First-principles data

Hf₄NbZn₅ in #123 was studied in r2SCAN meta-GGA, where its states at the Fermi level per eV per atom of its element (Hf 5d) equals 0.35, its states at the Fermi level per eV per atom of its element (Nb 4d) equals 0.39 and its states at the Fermi level per eV per atom of its element (Zn 3d) equals 0.007.
Ca₇Bi₃O₂ in #65 was studied in r2SCAN+rVV10, where its states at the Fermi level equals 0.32 per eV per atom.
Within r2SCAN meta-GGA, K₃Sc(BO₃)₂ in #164 is found to have an energy above hull of 0.0 meV/atom, a cohesive energy of 5.67 eV/atom and a density of 2.79 g/cm³.
Within r2SCAN meta-GGA, Y2Se2S in Cmcm is found to have a bulk over shear modulus of 2.14, a longitudinal sound speed of 4.94 km/s, a transverse sound speed of 2.65 km/s, a mean sound speed of 2.96 km/s, a Debye temperature of 302 K and a minimum lattice thermal conductivity of 0.67 W/(m K).
Within r2SCAN+SOC, Sc3FeCo8 in R3m is found to have a spin magnetisation of 1.00 T.
PbNiC₂O₆ in #166 was studied in B1WC, where its net moment equals 0.20 μB per atom.
C₁₂H₂₄CaCl₂N₆O₇ in #5 was studied in r2SCAN+rVV10, where its isochoric specific heat at 298 K equals 1.11 J/(g K).
Na₂YScSeS₃ in #160 was studied in r2SCAN meta-GGA, where its bulk modulus equals 50 GPa.